According to r²SCAN+rVV10, tetragonal CsAuCl₃ perovskite has an elastic modulus c11 of 34.9 GPa, an elastic modulus c12 of 20.8 GPa, an elastic modulus c13 of 6.6 GPa, an elastic modulus c33 of 44.6 GPa, an elastic modulus c44 of 6.8 GPa and an elastic modulus c66 of 10.7 GPa.
At the PET-OMat-S (machine-learned potential) level, tetragonal YMn₂Ga₂ (space group I4/mmm) (remark: not the ground state) shows a cell volume per atom of 17 A^3/atom.
According to DFT-r2SCAN, tetragonal HfTaFe₂ (space group P4/mmm) has a calculated band gap with SOC of 0.00 eV.
At the DFT-r2SCAN level, Mg2TiSiN4 (space group Pmn21) shows an average Mg vibrational frequency ωav of 333 cm^-1, an average Ti vibrational frequency ωav of 350 cm^-1, an average Si vibrational frequency ωav of 491 cm^-1 and an average N vibrational frequency ωav of 574 cm^-1.
According to DFT-r2SCAN, monoclinic niobium dioxide fluoride (space group Cc) has an electric field gradient (EFG) Vzz at niobium nuclei of -14.7 ×10²¹ V/m², a Nb quadrupolar asymmetry parameter ηQ of 0.17, an absolute value of eQV_zz/h at the niobium nucleus of 114 MHz, a highest Nb NQR frequency of 18.9 MHz, an electric field gradient (EFG) Vzz at fluorine nuclei of 9.65 ×10²¹ V/m² and a F quadrupolar asymmetry parameter ηQ of 0.30.
At the r²SCAN with HSE06 band edges level, the HfPt–ZrO₂ interface (remark: a learned potential made the glass; doubtful) shows a p-SBH of 4.162 eV.
At the r²SCAN+rVV10 level, rhombohedral Sr₂PAt (space group R-3m) shows a distance between the nearest strontium and phosphorus atoms of 3.02 Å and a distance between the nearest strontium and astatine atoms of 3.59 Å.
According to DFT-r2SCAN, triclinic SrMg₂(AsO₄)₂ (space group P-1) has a square root of the a-axis mean-square displacement of Sr at 298 K of 0.101 Å, an rms displacement of Sr along the b axis at 298 K of 0.097 Å, an rms displacement of Sr along c at 298 K of 0.087 Å, a square root of the a-axis mean-square displacement of Mg at 298 K of 0.077 Å, an rms displacement of Mg along the b axis at 298 K of 0.096 Å and an rms displacement of Mg along c at 298 K of 0.090 Å.
According to r²SCAN with spin–orbit coupling, conduction-band electrons in orthorhombic beryllium dihydroxide (space group P2₁2₁2₁) has a Seebeck coefficient at 900 K and a carrier concentration of 1e+18 cm⁻³ of -556 μV/K, a Seebeck coefficient at 900 K and a carrier concentration of 1e+19 cm⁻³ of -359 μV/K and a Seebeck coefficient at 900 K and a carrier concentration of 1e+20 cm⁻³ of -174 μV/K.
According to MN15-L, tetragonal Ba₂IrO₄ (space group I4/mmm) (+2% isotropic strain within the (001) plane) has a DOS within ~0.2 eV of EF of 0.545 states/eV per atom.
According to DFT-r2SCAN, orthorhombic MgPt₂Al₂ (space group Pmmn) has an electric field gradient (EFG) Vzz at magnesium nuclei of 1.56 ×10²¹ V/m², a Mg quadrupolar asymmetry parameter ηQ of 0.54, an absolute value of eQV_zz/h at the magnesium nucleus of 7.50 MHz and a highest Mg NQR frequency of 2.14 MHz.
According to r²SCAN with spin–orbit coupling, conduction-band electrons in orthorhombic SrSi₂O₅ (space group Cmce) has a peak τ-scaled power factor σS²/τ at 300 K of 2.8 ×10¹⁰ W/(m K² s), a peak τ-scaled power factor σS²/τ at 600 K of 8.3 ×10¹⁰ W/(m K² s) and a peak τ-scaled power factor σS²/τ at 900 K of 14 ×10¹⁰ W/(m K² s).